Calculated properties

[r2SCAN+U] zinc metavanadate [P-3, #147]: magnetic moment per formula unit = 0.00 μB
[r2SCAN+rVV10] BiCu2InTe4 [I-4, #82]: magnetic moment = 0.00 μB per formula unit
[DFT (r2SCAN)] Ni21Si2B6 [Fm-3m]: total magnetic moment = 1.29 μB per formula unit
[DFT-PBEsol] NaPt6Ge4 [P-6m2]: total spin moment = 0.00 μB/formula unit
[DFT (r2SCAN)] Al2CoMn [P4/mmm, #123]: net magnetic moment = 2.53 μB per formula unit
[DFT (LDA)] iron monoxide [P42/mmc, #131] (remark: not the ground state): magnetic moment = 2.15 μB/formula unit
[rev-vdW-DF2] BaCdHIn [P4/nmm, #129]: magnetic moment = 0.00 μB per formula unit
[DFT (r2SCAN)] GeO4Ru [Cmcm, #63]: total spin moment = 0.00 μB/formula unit
[r2SCAN+U] K3TiCl2F4 [I-4m2]: total magnetization per formula unit = 0.00 Bohr magnetons
[DFT (r2SCAN)] CoIn2Ni5 [I4/mmm, #139] (remark: another spin order may be lower): total spin moment = 3.00 μB/formula unit
[DFT (r2SCAN)] SmScAl [I4/mmm] (remark: 4f moments left out; the magnetic order is undecided): net magnetic moment = 0.25 μB per formula unit
[r2SCAN+SOC] AlFe2Mn [F-43m, #216] (remark: not the ground state): magnetic moment = 8.08 μB per formula unit
[optB86b-vdW] CoRh7 [Fm-3m, #225] (remark: not the ground state): total magnetic moment = 3.10 μB/formula unit
[r2SCAN+rVV10] RuI2Cl2 [Cmmm]: net moment = 0.76 μB/formula unit
[r2SCAN+rVV10] Y3CoBi [P21/m]: total magnetic moment = 2.23 μB/formula unit
[DFT (r2SCAN)] Co3Ga4Pd [Pmmm, #47]: magnetic moment = 0.00 μB per formula unit